| compound | theory | remark | refractive index (RI) | double refraction |
|---|---|---|---|---|
| calciotantite (CaTa4O11) | HSE06+D3 | of the electrons alone, at long wavelengths | 2.09 | 0.0586 |